Compound; Space group; Method; Result
monoclinic K3Sr2PaO6; No. 12; r2SCAN meta-GGA; "average Bader charge of K 0.81 e; average Bader charge of Sr 1.56 e; average Bader charge of Pa 2.83 e; average Bader charge of O -1.40 e"
Li2ZnSiO4; P21/c; r2SCAN meta-GGA; "average Bader charge of Li 0.90 e; average Bader charge of Zn 1.32 e; average Bader charge of Si 3.31 e; average Bader charge of O -1.61 e"
monoclinic La5Y6Sc; No. 12; r2SCAN meta-GGA; "average Bader charge of La -0.10 e; average Bader charge of Y 0.15 e; average Bader charge of Sc -0.36 e"
ScHfPdAu; F-43m; r2SCAN meta-GGA; "average Bader charge of Sc 1.63 e; average Bader charge of Hf 1.67 e; average Bader charge of Pd -1.50 e; average Bader charge of Au -1.80 e"
orthorhombic BaMg4Cu; No. 51; r2SCAN meta-GGA; "average Bader charge of Ba 1.01 e; average Bader charge of Mg 0.67 e; average Bader charge of Cu -3.70 e"
monoclinic USb2O6; No. 12; r2SCAN+rVV10; "average Bader charge of U 3.06 e; average Bader charge of Sb 1.99 e; average Bader charge of O -1.17 e"
CoNi2Pt; P4/mmm; r2SCAN meta-GGA; "average Bader charge of Co 0.46 e; average Bader charge of Ni 0.16 e; average Bader charge of Pt -0.79 e"
tetragonal CrPt8; No. 139; r2SCAN meta-GGA; "average Bader charge of Cr 1.23 e; average Bader charge of Pt -0.15 e"
CeZnSn; P63/mmc; r2SCAN meta-GGA; "average Bader charge of Ce 1.42 e; average Bader charge of Zn -0.36 e; average Bader charge of Sn -1.06 e"
orthorhombic Sc2Co2Sn; No. 65; r2SCAN meta-GGA; "average Bader charge of Sc 1.50 e; average Bader charge of Co -0.99 e; average Bader charge of Sn -1.01 e"
triclinic C15H12AgN3O3S; No. 2; r2SCAN+rVV10; "average Bader charge of Ag 0.65 e; average Bader charge of C 0.10 e; average Bader charge of O -0.58 e; average Bader charge of N -0.58 e; average Bader charge of H 0.09 e; average Bader charge of S 0.17 e"
monoclinic Cs8Br4Cl3; No. 12; r2SCAN+rVV10; "average Bader charge of Cs 0.79 e; average Bader charge of Br -0.84 e; average Bader charge of Cl -0.87 e"
rhombohedral Pb4SnSe5; No. 166; r2SCAN+rVV10; "average Bader charge of Pb 0.94 e; average Bader charge of Sn 0.95 e; average Bader charge of Se -0.94 e"
orthorhombic SrAg2SiS4; No. 23; r2SCAN meta-GGA; "average Bader charge of Ag 0.40 e; average Bader charge of Sr 1.60 e; average Bader charge of Si 2.69 e; average Bader charge of S -1.27 e"
tetragonal TiV3Fe4; No. 123; r2SCAN meta-GGA; "average Bader charge of Ti 1.21 e; average Bader charge of V 0.80 e; average Bader charge of Fe -0.91 e"
monoclinic Cu3Ag; No. 11; r2SCAN meta-GGA; "average Bader charge of Cu 0.03 e; average Bader charge of Ag -0.10 e"
orthorhombic GeF2; No. 19; r2SCAN+rVV10; "average Bader charge of Ge 1.54 e; average Bader charge of F -0.77 e"
rhombohedral PdPtAgB; No. 160; r2SCAN meta-GGA; "average Bader charge of Pd -0.07 e; average Bader charge of Pt -0.43 e; average Bader charge of Ag 0.08 e; average Bader charge of B 0.42 e"
tetragonal MnFe2Rh9; No. 123; r2SCAN meta-GGA; "average Bader charge of Mn 0.92 e; average Bader charge of Fe 0.79 e; average Bader charge of Rh -0.28 e"
LaCrGe3; P63/mmc; r2SCAN meta-GGA; "average Bader charge of La 1.51 e; average Bader charge of Cr 0.70 e; average Bader charge of Ge -0.74 e"
monoclinic YScC; No. 12; r2SCAN+rVV10; "average Bader charge of Y 1.42 e; average Bader charge of Sc 1.21 e; average Bader charge of C -2.39 e"
orthorhombic Hf5CrRu4; No. 51; r2SCAN meta-GGA; "average Bader charge of Hf 1.45 e; average Bader charge of Cr -0.79 e; average Bader charge of Ru -1.61 e"
orthorhombic Y6PtAg5; No. 65; r2SCAN meta-GGA; "average Bader charge of Y 1.62 e; average Bader charge of Pt -2.33 e; average Bader charge of Ag -1.48 e"
orthorhombic Tb2Te3; No. 70; r2SCAN+rVV10; "average Bader charge of Tb 1.76 e; average Bader charge of Te -1.17 e"
tetragonal MnRh4CuIn2; No. 123; r2SCAN meta-GGA; "average Bader charge of Mn 0.87 e; average Bader charge of Rh -0.60 e; average Bader charge of Cu 0.18 e; average Bader charge of In 0.68 e"
rhombohedral BaAgIn2; No. 160; r2SCAN meta-GGA; "average Bader charge of Ba 1.24 e; average Bader charge of Ag -0.62 e; average Bader charge of In -0.31 e"
cubic RhInSb; No. 216; r2SCAN meta-GGA; "average Bader charge of Rh -0.82 e; average Bader charge of In 0.68 e; average Bader charge of Sb 0.15 e"
orthorhombic Sc6Pd5Zn; No. 65; r2SCAN meta-GGA; "average Bader charge of Sc 1.58 e; average Bader charge of Pd -1.68 e; average Bader charge of Zn -1.06 e"
orthorhombic La4SbNSe2; No. 63; r2SCAN+rVV10; "average Bader charge of La 1.61 e; average Bader charge of Sb -1.78 e; average Bader charge of N -1.69 e; average Bader charge of Se -1.49 e"
rhombohedral Ca3MgPd8; No. 160; r2SCAN meta-GGA; "average Bader charge of Ca 1.38 e; average Bader charge of Mg 1.52 e; average Bader charge of Pd -0.71 e"
hexagonal LaNiAs; No. 187; r2SCAN meta-GGA; "average Bader charge of La 1.55 e; average Bader charge of Ni -0.39 e; average Bader charge of As -1.16 e"
rhombohedral Mn; No. 161; r2SCAN meta-GGA; average Bader charge of Mn 0.00 e